- AlPbTe₃ in #162: r²SCAN+rVV10 lowest q = 0 optical phonon frequency ν_opt (minus sign if imaginary) -38.20 1/cm